First-principles data

Formula  Space group  System  Theory  Lowest q = 0 optical phonon frequency ν_opt (minus sign if imaginary) [cm-1]
C5N4  R3c  pressure: 2 GPa  r2SCAN+D3(BJ)  76.09
BiLa4Mg4P3O2  Amm2  -  MACE-MPA-0 (machine-learned potential)  -29.08
CuNiRhTi  Pmmm  in the HfRhNiCu lattice  MACE-MPA-0 (machine-learned potential)  130.6
In2B3N5  I-4m2  at 2 GPa  r2SCAN+D3(BJ)  33.72